First-principles data

r²SCAN+rVV10 with HSE06 band edges predicts that the Sb_Bi defect in Al2BiSb (space group I-42d, No. 122) (growth conditions most conducive to defect formation) (remark: Its formation energy is below zero at every Fermi level, so either the crystal takes up this defect in bulk, or a competing phase that would limit it isn't listed) has a formation energy ΔEf with the Fermi level at the center of the bandgap of -0.21 eV. r²SCAN with HSE06 band edges predicts that the Fe_Rh defect in Sr3InRhO6 (space group R-3c, No. 167) (growth conditions most conducive to defect formation) has a formation energy ΔEf with the Fermi level at the center of the bandgap of 0.39 eV. r²SCAN+rVV10 with HSE06 band edges gives the V_Te defect in Cd3BeTe4 (space group P-43m, No. 215) (growth conditions most conducive to defect formation) a formation energy ΔEf with the Fermi level at the center of the bandgap of 1.50 eV. r²SCAN with HSE06 band edges predicts that the H_i defect in ScO2 (space group C2/m, No. 12) (μi fixed by the host's decomposition phases) has a formation energy ΔEf with the Fermi level at the center of the bandgap of 2.48 eV. r²SCAN+rVV10 with HSE06 band edges predicts that the V_Bi defect in BiInTe2 (space group R3m, No. 160) (growth conditions most conducive to defect formation) (remark: further charges may be stable; The perfect crystal gains by a distortion that a defect or a carrier set off in another calculation, so it is probably unstable at 0 K, and these numbers are for the undistorted form) has a formation energy ΔEf with the Fermi level at the center of the bandgap of -0.21 eV. r²SCAN+rVV10 with HSE06 band edges gives the Li_Cd defect in ordered Mg0.75Cd0.25Te (space group P-4m2, No. 115) (growth conditions most conducive to defect formation) (remark: further charges may be stable) a formation energy ΔEf with the Fermi level at the center of the bandgap of 0.16 eV. r²SCAN with HSE06 band edges predicts that the Li_Zn defect in Sr3ZnPdO6 (space group R-3c, No. 167) (growth conditions most conducive to defect formation) (remark: further charges may be stable) has a formation energy ΔEf with the Fermi level at the center of the bandgap of -0.29 eV. r²SCAN with HSE06 band edges predicts that the V_O defect in Mg5(BO3)3F (space group Pnma, No. 62) (8d site (0.01, 0.14, 0.81), growth conditions most favorable to the defect) (remark: further charges may be stable) has a formation energy ΔEf with the Fermi level at the center of the bandgap of 2.14 eV. r²SCAN with HSE06 band edges gives the I_Se defect in BiRhSe (space group P2_13, No. 198) (growth conditions most conducive to defect formation) (remark: further charges may be stable) a formation energy ΔEf with the Fermi level at the center of the bandgap of 1.10 eV. r²SCAN with HSE06 band edges gives a vanadium atom occupying a magnesium lattice site in MgGa2SiN4 (space group I-42m, No. 121) (growth conditions most conducive to defect formation) a formation energy ΔEf with the Fermi level at the center of the bandgap of 0.77 eV. r²SCAN+rVV10 with HSE06 band edges gives the Li_Zn defect in ZnIn2Te3Se (space group P1, No. 1) (growth conditions most conducive to defect formation) a formation energy ΔEf with the Fermi level at the center of the bandgap of 0.32 eV. r²SCAN+rVV10 with HSE06 band edges predicts that the Mg_Zn defect in ordered Mg0.5Zn0.5Se (space group R3m, No. 160) (growth conditions most conducive to defect formation) has a formation energy ΔEf with the Fermi level at the center of the bandgap of -0.01 eV.